La2CrCu3P4 [P-4m2]
functional: DFT-PBEsol
remark: another spin order may be lower
magnetic moment: 4.01 μB/formula unit

orthorhombic WTiTl2O6 [Imma, No. 74]
functional: DFT-HSE06
magnetic moment: 0.00 μB/formula unit